DFT results

At the r2SCAN meta-GGA level, orthorhombic Sc2RhPtIn4 intermetallic (Amm2) shows a calculated energy gap including spin-orbit interaction of 0.00 eV.
According to r2SCAN meta-GGA, tetragonal LaIrAuGa2 intermetallic (P4/nmm) has a calculated energy gap including spin-orbit interaction of 0.00 eV.
At the HSE06 hybrid DFT level, a random alloy of MoS1.767Te0.233 (P63/mmc) shows a calculated energy gap including spin-orbit interaction of 1.48 eV, a calculated minimum of Ec(k) − Ev(k) over the k-points evaluated of 2.74 eV and a calculated band-gap bowing of -0.31 eV.
At the r2SCAN meta-GGA level, monoclinic PdIrO4 (palladium iridium oxide) (P2/m) shows a calculated energy gap including spin-orbit interaction of 0.00 eV.
At the r2SCAN meta-GGA level, rhombohedral CaRh2IrGa4 intermetallic (R-3m) shows a calculated energy gap including spin-orbit interaction of 0.00 eV.
At the r2SCAN+rVV10 level, tetragonal Au2S (gold sulfide) (P4/nmm) shows a calculated energy gap including spin-orbit interaction of 0.00 eV.
According to r2SCAN meta-GGA, rhombohedral RhTi3Te6 (rhodium titanium telluride) (R-3) has a calculated energy gap including spin-orbit interaction of 0.00 eV.
According to r2SCAN meta-GGA, Ba2Au3GaAl4 (P-4m2) has a calculated energy gap including spin-orbit interaction of 0.00 eV.
According to r2SCAN+rVV10, hexagonal Y5CuBi3 intermetallic (P-62m) has a calculated energy gap including spin-orbit interaction of 0.00 eV.
At the r2SCAN meta-GGA level, tetragonal La2Pt4AuSb3 (lanthanum platinum gold antimonide) (P-4m2) shows a calculated energy gap including spin-orbit interaction of 0.00 eV.
At the HSE06 hybrid DFT level, a disordered solid solution of Sn0.125Cd0.875Se (P6_3mc) (remark: The cell didn't keep the structure that is given, since its atoms moved up to 0.9 Å from their sites, so its values are those of a distorted form) shows a calculated energy gap including spin-orbit interaction of 1.30 eV.
According to r2SCAN meta-GGA, cubic ScCuAuGa intermetallic (F-43m) has a calculated energy gap including spin-orbit interaction of 0.00 eV.
According to HSE06+D3, rhombohedral Sn12TeS23 (R3) has a calculated energy gap including spin-orbit interaction of 1.85 eV, a D_calc of 4.74 g/cm3 and an energy above the convex hull of competing phases of 11 meV/atom.
At the HSE06 hybrid DFT level, orthorhombic La2TaNbN5 (lanthanum tantalum niobium nitride) (Cmc2_1) shows a calculated energy gap including spin-orbit interaction of 0.00 eV.
At the HSE06 hybrid DFT level, rhombohedral Th2OsBr2 (thorium osmium bromide) (R-3m) shows a calculated energy gap including spin-orbit interaction of 0.00 eV.
At the r2SCANh level, monoclinic Zn4Hg4Mg8SeS15 (Cm) shows a calculated energy gap including spin-orbit interaction of 2.68 eV, a D_calc of 4.16 g/cm3 and an energy above the convex hull of competing phases of 37 meV/atom.